Calculated properties

| formula | space group | case | functional | remark | result |
|---|---|---|---|---|---|
| AuYSrSe3 | P21/m, no. 11 | n-type carriers | HSE06 + SOC | - | maximum power factor divided by relaxation time at 300 K 5.8 ×10¹⁰ W/(m K² s); maximum power factor divided by relaxation time at 600 K 12 ×10¹⁰ W/(m K² s); maximum power factor divided by relaxation time at 900 K 18 ×10¹⁰ W/(m K² s) |
| SnAg2Te2Se | Cmc21, no. 36 | n-type carriers | r2SCAN + SOC | The undoped crystal's own electrons and holes change the coefficient by 10 μV/K or more up to 10¹⁸ per cm³ at 300 K, up to 10¹⁹ at 600 K and up to 10¹⁹ at 900 K, and the second set's often at heavier doping and lower temperature too. Those values hang on the gap, and on giving electrons and holes the same relaxation time. r2SCAN usually makes a gap too narrow. HSE06 gives these bands a gap of 0.37 eV | (S²σ/τ)_max at T = 300 K subject to abs(S) ≥ 100 μV/K 0.86 ×10¹⁰ W/(m K² s); (S²σ/τ)_max at T = 600 K subject to abs(S) ≥ 100 μV/K 12 ×10¹⁰ W/(m K² s) |
| Ba3Se2S | P-3m1 | holes | r2SCAN + SOC | - | maximum power factor divided by relaxation time at 300 K 16 ×10¹⁰ W/(m K² s); maximum power factor divided by relaxation time at 600 K 35 ×10¹⁰ W/(m K² s); maximum power factor divided by relaxation time at 900 K 48 ×10¹⁰ W/(m K² s) |
| β-SbO2 | C2/c | electrons | r2SCAN + SOC | - | maximum power factor divided by relaxation time at 300 K 7.9 ×10¹⁰ W/(m K² s); maximum power factor divided by relaxation time at 600 K 18 ×10¹⁰ W/(m K² s); maximum power factor divided by relaxation time at 900 K 28 ×10¹⁰ W/(m K² s) |
| Cu2MgGeSe4 | I-42m | electrons | HSE06 + SOC | - | (S²σ/τ)_max at T = 300 K subject to abs(S) ≥ 100 μV/K 1.5 ×10¹⁰ W/(m K² s); (S²σ/τ)_max at T = 600 K subject to abs(S) ≥ 100 μV/K 6.7 ×10¹⁰ W/(m K² s); (S²σ/τ)_max at T = 900 K subject to abs(S) ≥ 100 μV/K 22 ×10¹⁰ W/(m K² s) |
| Ag3O | P-31m, no. 162 | n-type carriers | r2SCAN + SOC | The undoped crystal's own electrons and holes change the coefficient by 10 μV/K or more up to 10²⁰ per cm³ at 300 K, up to 10²¹ at 600 K and up to 10²¹ at 900 K, and the second set's often at heavier doping and lower temperature too. Those values hang on the overlap, and on giving electrons and holes the same relaxation time. r2SCAN can close a real gap. HSE06 gives these bands no gap | maximum power factor divided by relaxation time at 300 K 1.9 ×10¹⁰ W/(m K² s); maximum power factor divided by relaxation time at 600 K 6.4 ×10¹⁰ W/(m K² s); maximum power factor divided by relaxation time at 900 K 12 ×10¹⁰ W/(m K² s) |
| CuYSrTe3 | Cmcm, no. 63 | mobile holes (h⁺) | r2SCAN + SOC | The undoped crystal's own electrons and holes change the coefficient by 10 μV/K or more up to 10¹⁹ per cm³ at 900 K, and the second set's often at heavier doping and lower temperature too. Those values hang on the gap, and on giving electrons and holes the same relaxation time. r2SCAN usually makes a gap too narrow. HSE06 gives these bands a gap of 0.97 eV | maximum power factor divided by relaxation time at 300 K 4.3 ×10¹⁰ W/(m K² s); maximum power factor divided by relaxation time at 600 K 13 ×10¹⁰ W/(m K² s); maximum power factor divided by relaxation time at 900 K 22 ×10¹⁰ W/(m K² s) |
| CuAu-ordered Ga0.5Al0.5N | - | mobile holes (h⁺) | r2SCAN + SOC | - | maximum power factor divided by relaxation time at 300 K 24 ×10¹⁰ W/(m K² s); maximum power factor divided by relaxation time at 600 K 69 ×10¹⁰ W/(m K² s); maximum power factor divided by relaxation time at 900 K 110 ×10¹⁰ W/(m K² s) |
| TiZr2Pb3O9 | Cm, no. 8 | mobile holes (h⁺) | HSE06 + SOC | - | (S²σ/τ)_max at T = 300 K subject to abs(S) ≥ 100 μV/K 5.3 ×10¹⁰ W/(m K² s) |
| Ga2Cu2TeSe3 | C2, no. 5 | n-type carriers | r2SCAN + SOC | The undoped crystal's own electrons and holes change the coefficient by 10 μV/K or more up to 10¹⁸ per cm³ at 900 K, and the second set's often at heavier doping and lower temperature too. Those values hang on the gap, and on giving electrons and holes the same relaxation time. r2SCAN usually makes a gap too narrow. HSE06 gives these bands a gap of 1.22 eV | (S²σ/τ)_max at T = 600 K subject to abs(S) ≥ 100 μV/K 2.9 ×10¹⁰ W/(m K² s); (S²σ/τ)_max at T = 900 K subject to abs(S) ≥ 100 μV/K 6.5 ×10¹⁰ W/(m K² s) |
| SnHgYb | P63mc, no. 186 | n-type carriers | r2SCAN + SOC | The undoped crystal's own electrons and holes change the coefficient by 10 μV/K or more up to 10²¹ per cm³ at 300 K, up to 10²¹ at 600 K and up to 10²¹ at 900 K, and the second set's often at heavier doping and lower temperature too. Those values hang on the overlap, and on giving electrons and holes the same relaxation time. r2SCAN can close a real gap | maximum power factor divided by relaxation time at 300 K 21 ×10¹⁰ W/(m K² s); maximum power factor divided by relaxation time at 600 K 56 ×10¹⁰ W/(m K² s); maximum power factor divided by relaxation time at 900 K 88 ×10¹⁰ W/(m K² s) |
| C12H10Cl2HgN2O4 | P-1, no. 2 | n-type carriers | HSE06 + SOC | The electrons are so heavy that they may hop rather than move in bands, which the calculation assumes | maximum power factor divided by relaxation time at 300 K 3.9 ×10¹⁰ W/(m K² s); maximum power factor divided by relaxation time at 600 K 7.8 ×10¹⁰ W/(m K² s); maximum power factor divided by relaxation time at 900 K 9.6 ×10¹⁰ W/(m K² s) |